DFT results

AgAl₂Cd₄Ir (space group R3m) | DFT-PBEsol | unit cell volume (hexagonal axes): 464.4 Å³ | number of formula units Z: 3
MgPb₂S₄Sn (space group R3̄m) | DFT-r2SCAN | unit cell volume (hexagonal axes): 572.8 Å³ | number of formula units Z: 3
Ba₄Bi₂O (space group I4mm) | r²SCAN+rVV10 | unit cell volume (Z = 2): 520.1 Å³
Pd3P (space group Pnma) | MACE-MPA-0 (machine-learned potential) | unit cell volume: 239.7 Å³ | number of formula units Z: 4 | volume per atom: 14.98 Å³
AlGaIn₂N₄ (space group Cm) | PET-OMAD-S (machine-learned potential) | unit cell volume: 209.4 Å³ | number of formula units Z: 2
rock-salt CTi | DFT-r2SCAN | unit cell volume (8 atoms): 81.06 Å³
CuPd₂Sc (space group P4/mmm) | PET-OMAD-S (machine-learned potential) | volume of the conventional unit cell (4 atoms): 58.71 Å³
3R-NbS₂ (space group R3m) | DFT (LDA) | conventional cell volume (hexagonal axes, Z = 3): 162.2 Å³
Au₂Pd₆Re (space group C2/m) | DFT-PBEsol | unit-cell volume (18 atoms): 268.9 Å³
O₆SnSr₂Ti (space group Fm3̄m) | DFT-r2SCAN | cell volume (40 atoms): 508.5 Å³
GaMn₂Re (space group Fm3̄m) | MACE-MPA-0 (machine-learned potential) | unit cell volume (16 atoms): 209.7 Å³ | volume per atom: 13.11 Å³
Au₂CaPt (space group P4/mmm) | DFT-r2SCAN | unit cell volume (Z = 1): 73.08 Å³
Nb2WHfO8 (space group Cmmm) | r²SCAN+D3(BJ) | unit cell volume (24 atoms): 283.5 Å³
RbTe₂Ti (space group R3̄m) | DFT-r2SCAN | unit cell volume (hexagonal axes): 386.3 Å³ | number of formula units Z: 3
brownmillerite Ca₂Fe₂O₅ | HSE06+D3 | unit cell volume (Z = 4): 436.0 Å³
W (space group Im3̄m) | DFT-PBE | unit cell volume: 32.22 Å³ | number of atoms in the cell: 2
Rb2NbSeBrCl4 (space group I4mm) | DFT-PBEsol | volume of the conventional unit cell: 524.0 Å³ | number of formula units Z: 2
CaDy₄O₈Ra (space group Pmc2₁) | PBE0 | cell volume: 421.4 Å³ | number of formula units Z: 2
Ba₃O₅Rh (space group Immm) | DFT-r2SCAN | volume of the unit cell: 298.3 Å³ | number of formula units Z: 2
PbTe2 (space group Pa-3) | BEEF-vdW | unit-cell volume: 486.1 Å³ | number of atoms in the cell: 12 | volume per atom: 40.51 Å³
SSe₄TaTeZr₂ (space group Cm) | HSE06+D3(BJ) | cell volume: 412.2 Å³ | number of formula units Z: 2
RbNbO3 (space group P4mm) | rSCAN (remark: doubtful: it relaxed to a cell whose proportions differ from the given one's by over 8%) | unit cell volume: 81.08 Å³ | number of atoms in the cell: 5 | volume per atom: 16.22 Å³
Cu₄OSe (space group P4̄3m) | DFT (LDA) | unit cell volume: 97.61 Å³ | number of formula units Z: 1
Hf3TaC2N2 (space group R-3m) | DFT-r2SCAN | unit cell volume (hexagonal axes, Z = 3): 280.6 Å³